DFT results

At the r²SCAN+rVV10 level, Ca(SCN)2·2H2O (Pnma) shows a mean electron mass of 2.70 electron masses.

At the r²SCAN+D3(BJ) level, C6H4ClNO (P21) (-2% biaxial strain in the (100) plane) shows a mean electron mass of 3.31 electron masses.